First-principles data

| Formula | Symmetry | Functional | Result |
|---|---|---|---|
| cubic Ti3Mn5 | Im-3m | DFT-r2SCAN | cell volume V 196.4 Å³; number of formula units Z 2 |
| hexagonal Na2AgAuTe2 | P-6m2 | optB88-vdW | volume of the conventional unit cell (Z = 1) 164.6 Å³ |
| trigonal Hf2ZrTaFe8 | P3m1 | DFT-r2SCAN | volume of the conventional unit cell (12 atoms) 172.7 Å³; volume per atom 14.39 Å³ |
| orthorhombic MoB | Pnma | SevenNet-0 (machine-learned potential) | unit-cell volume (8 atoms) 83.64 Å³ |